Simulation summary

KCu2OsBr8 (P-1) / r²SCAN+rVV10 / calculated smallest direct band-gap energy Eg,dir: 0.27 eV / calculated band gap in the presence of spin-orbit coupling: 0.24 eV